compound; symmetry; theory; remark; result
Cu3AsSe4; P-43m; MACE-MPA-0 (machine-learned potential); -; unit cell volume (Z = 1) 178.6 Å³
AuNaTe4; P2/c; MACE-MPA-0 (machine-learned potential); doubtful: it relaxed to a cell whose proportions differ from the given one's by over 8%; "unit cell volume 398.3 Å³; number of formula units Z 2"
InNi2; Fd-3m; HSE06; -; "unit cell volume 326.9 Å³; number of formula units Z 8; volume per atom 13.62 Å³"
montroydite (mercury oxide); -; revPBE+D3(BJ); -; unit cell volume (Z = 4) 135.9 Å³
Hg2Cd2SeTe2S; Cm; Stillinger-Weber (force field); -; "unit cell volume 957.5 Å³; number of formula units Z 4"
CsGaP2; P21/c; r2SCAN; -; "unit cell volume 444.6 Å³; number of formula units Z 4"
carbon; I4/mmm; HSE06+D3(BJ); -; "cell volume V 28.10 Å³; number of atoms in the cell 4"
MgCs2Br4; I4/mmm; r2SCAN+rVV10; -; "cell volume V 502.2 Å³; number of atoms in the cell 14"
Sn2WSiO8; R3m; r2SCAN; -; "conventional cell volume (hexagonal axes) 954.8 Å³; number of atoms in the cell 36"
lanthanum gallium oxide; Pm-3m; SevenNet-l3i5 (machine-learned potential); -; "volume of the conventional unit cell 59.88 Å³; number of atoms in the cell 5"
K2Fe2O7B2; P321; r2SCAN+U; -; "unit cell volume (Z = 3) 571.7 Å³; volume per atom 14.66 Å³"
LaKO2; R3m; r2SCAN; -; "cell volume V (hexagonal axes, Z = 3) 226.0 Å³; volume per atom 18.83 Å³"
NiCdF4; Cmmm; LDA+U; -; "volume of the conventional unit cell 150.8 Å³; number of atoms in the cell 12"
Y3Si; Pm-3m; PBEsol; -; "cell volume V 96.32 Å³; number of atoms in the cell 4"
Hg2Cd2Se3Te; Pm; SG4; -; "cell volume 240.5 Å³; number of formula units Z 1; volume per atom 30.06 Å³"
Al2Cu5Pd; Pbam; r2SCAN; -; "volume of the conventional unit cell 200.2 Å³; number of atoms in the cell 16"
Sn2Li2Te3; R-3m; r2SCAN+rVV10; -; volume of the unit cell (hexagonal axes, Z = 3) 593.0 Å³
CaPbF4; P4/nmm; rev-vdW-DF2; -; cell volume V (Z = 2) 188.7 Å³
FeSi-type manganese silicide; -; HSE06+D3; -; "unit cell volume 98.80 Å³; number of formula units Z 4"
TiLuGe4; Amm2; PET-OMAD-S (machine-learned potential); -; "unit cell volume (12 atoms) 210.1 Å³; volume per atom 17.51 Å³"
SnGeSi6; R3m; PBE; -; conventional cell volume (hexagonal axes, 24 atoms) 539.0 Å³
ZnCd2Se3; Cc; r2SCAN; -; volume of the unit cell (Z = 4) 639.0 Å³
Y3N2; R-3m; PBEsol; -; unit cell volume (hexagonal axes, 15 atoms) 270.3 Å³
Ga2ZnV; I-4m2; PBEsol; -; "unit-cell volume (8 atoms) 112.6 Å³; volume per atom 14.07 Å³"